Calculated properties

| compound | symmetry | theory | result |
|---|---|---|---|
| SiSn | No. 25 | PET-MAD-S 1.6 (machine-learned potential) | cell volume 217.5 Å³; number of formula units Z 4 |
| PtNiGeSi | No. 26 | DFT-PBE | unit cell volume 117.9 Å³; number of atoms in the cell 8 |
| Fe2HfSb | No. 225 | DFT-r2SCAN | conventional cell volume (16 atoms) 242.1 Å³; volume per atom 15.13 Å³ |
| Cu2O | No. 224 | r2SCAN+rVV10 | volume of the unit cell (6 atoms) 75.66 Å³ |
| cubic BaPbO3 | No. 221 | DFT (LDA) | volume of the unit cell (Z = 1) 77.84 Å³ |
| Gd2Pt3Si2 | Pbam | PBE+U | volume of the conventional unit cell 256.5 Å³; number of atoms in the cell 14; volume per atom 18.32 Å³ |
| TiRh2Sn | Fmmm | optB86b-vdW | cell volume (Z = 4) 248.6 Å³ |
| Ti3Pt7Cu4 | Cmmm | DFT-r2SCAN | conventional cell volume 395.1 Å³; number of formula units Z 2 |
| Hf3Ru2Tl2 | No. 139 | DFT-r2SCAN | cell volume V (Z = 2) 282.1 Å³ |
| Ca11La3Sm2O14 | No. 99 | r2SCAN0 | unit-cell volume (30 atoms) 469.5 Å³ |
| Ni7Al | No. 225 | MEAM (force field) | unit-cell volume (Z = 4) 360.3 Å³ |
| BaI2 | No. 225 | r2SCAN+rVV10 | conventional cell volume (Z = 4) 560.6 Å³ |
| TiPd2 | No. 139 | DFT-PBEsol | cell volume (Z = 2) 89.46 Å³ |
| Cs2LiMnBr5 | Cmc21 | r2SCAN+U+rVV10 | volume of the unit cell 1229 Å³; number of atoms in the cell 36; volume per atom 34.13 Å³ |
| WMoPt4 | P4/mmm | DFT-r2SCAN | unit cell volume 91.68 Å³; number of formula units Z 1 |
| Mg2AsBr | No. 166 | DFT-PBE | conventional cell volume (hexagonal axes, Z = 3) 280.1 Å³ |
| Hf3Pt2NiGe3 | P3m1 | DFT-PBEsol | unit cell volume (Z = 1) 163.0 Å³ |
| Cd3PBrI2 | No. 6 | DFT-HSE06 | volume of the conventional unit cell 253.7 Å³; number of formula units Z 1 |
| Ba3RaPd2O6 | No. 5 | DFT-r2SCAN | volume of the conventional unit cell 428.5 Å³; number of atoms in the cell 24; volume per atom 17.85 Å³ |
| α-AlPO4 | - | DFT-PBE | unit cell volume (Z = 3) 247.0 Å³ |
| Mg5As3H | R3m | r2SCAN+rVV10 | cell volume (hexagonal axes, Z = 3) 696.3 Å³; volume per atom 25.79 Å³ |
| Mn3CoNi2 | No. 123 | DFT-r2SCAN | volume of the unit cell (Z = 1) 72.92 Å³; volume per atom 12.15 Å³ |
| Hf4NiAl | I422 | mBEEF | unit cell volume 219.4 Å³; number of atoms in the cell 12 |
| TaRu5 | No. 65 | DFT-r2SCAN | cell volume (12 atoms) 171.1 Å³ |
| defect chalcopyrite MnGa2Se4 | - | TPSS | cell volume (Z = 2) 355.6 Å³ |
| LiCoFeO3 | No. 12 | r2SCAN+U | cell volume V (Z = 4) 220.8 Å³; volume per atom 9.200 Å³ |
| CsKHgTe | P4222 | DFT-r2SCAN | unit-cell volume (Z = 4) 652.1 Å³ |
| Mg2IrH4 | No. 12 | DFT-r2SCAN | unit cell volume (Z = 2) 139.9 Å³ |
| InCuBr3 | P21/c | PET-OMat-S (machine-learned potential) | unit cell volume (20 atoms) 594.4 Å³ |
| YNbNi2Sn2 | R3m | MACE-MPA-0 (machine-learned potential) | unit cell volume (hexagonal axes, 18 atoms) 356.0 Å³; volume per atom 19.78 Å³ |
| MgCoAu | No. 38 | DFT-PBE | cell volume V 189.1 Å³; number of atoms in the cell 12; volume per atom 15.76 Å³ |
| Pd | - | EAM (force field) | conventional cell volume 58.88 Å³; number of atoms in the cell 4 |